Simulation summary

- CaSc2Se4 (space group Fd-3m): a thermal average over PBEsol's bands (fitted to HSE06's, with spin-orbit coupling) hole conductivity effective mass (HSE06 bands) 1.717 m₀
- zirconium triselenide (space group P21/m): a thermal average over PBEsol's bands (fitted to HSE06's, with spin-orbit coupling) hole conductivity effective mass (HSE06 bands) 0.596 m₀